First-principles data

Task: estimate the DFT-r2SCAN result for the (10-17) surface of Mg2SeS (space group R-3m) (ending in half a plane of S over Mg).
Answer: mean tensile surface stress (τ11 + τ22)/2 0.7 N/m